triclinic Yb2(C2O4)(HPO3)2·4H2O(100) (space group P-1, #2) (top layer OH (out of OH2), then H (out of OH2) and O, from the bulk band edges) was studied in DFT (r2SCAN), where its surface IP equals 7.43 eV.

Within r2SCAN+rVV10, the (103) surface plane of tetragonal K4Ru2OCl10 (potassium μ-oxo-bis(pentachlororuthenate(IV))) (space group I4/mmm, #139) (top layer half a plane of KO, then 2 Cl, from the bulk band edges) is found to have a surface IP of 5.79 eV.

Within DFT (r2SCAN), the (110) surface of KTi2H2F11 (space group P-1) (ending in F (out of 3 F) over H, F, 2 F (out of 3 F) and K, from the bulk band edges) is found to have a surface IP of 10.01 eV.

Within DFT (r2SCAN), rock-salt calcium selenide(100) is found to have a surface IP of 4.99 eV.

Within r2SCAN+rVV10, triclinic C12H12BN8Tl(-111) (space group P-1, #2) (top layer N (out of C2N2H), then H (out of C2H), CH (out of CH2), C, H, H (out of CH2), 2 H, 2 C (out of C2H), C2NH (out of C2N2H) and N, from the bulk band edges) is found to have a surface IP of 6.54 eV.

Within hybrid DFT (HSE06), monoclinic MgHgO2(001) (space group C2/c, #15) (slab thickness = 10.7 Å) is found to have a surface IP of 6.60 eV.

Within AM05, a neutral Ni-on-Pt antisite defect (Ni_Pt) in a sheet of Pt3NiO8 (calculated in a cell of 36 atoms) is found to have an IP of 7.21 eV.

A two-dimensional (2D) nanosheet of GeSb2Se4 was studied in r2SCAN+rVV10 (remark: doubtful), where its IP equals 4.94 eV.

Within HSEsol, the (10-10) surface of GaAl2P3 (space group P31m) (17.3 Å film) is found to have a surface IP of 6.03 eV.

monoclinic B5As3Sb2(100) (space group C2, #5) (slab thickness = 11.7 Å) was studied in hybrid DFT (HSE06), where its surface IP equals 5.66 eV.

trigonal Ba2SrO3(10-12) (space group P-3m1, #164) (top layer Ba2SrO3, then Ba2SrO3, from the bulk band edges) was studied in DFT (r2SCAN), where its surface IP equals 3.59 eV.

monoclinic In2Ti2O7(110) (space group C2/m, #12) (slab thickness = 15.6 Å) was studied in WC, where its surface IP equals 6.95 eV.